Simulation summary

compound  symmetry  theory  result
HfB12  Fm-3m  r2SCAN meta-GGA  closest B–B contact distance 1.67 Å; dNN(Hf–B) 2.74 Å
C14H24Br3CoN4  P-1  r2SCAN+rVV10  dNN(H–C) 1.09 Å; dNN(N–C) 1.29 Å; dNN(N–Co) 1.91 Å; dNN(Co–Br) 2.39 Å; dNN(H–Br) 2.70 Å